crystal  space group  case  functional  largest ratio of power factor to scattering time at 300 K [×10¹⁰ W/(m K² s)]  largest ratio of power factor to scattering time at 600 K [×10¹⁰ W/(m K² s)]  largest ratio of power factor to scattering time at 900 K [×10¹⁰ W/(m K² s)]
PbCdO3  Pnma  electrons  HSE06 with spin–orbit coupling  1.5  4.3  7.7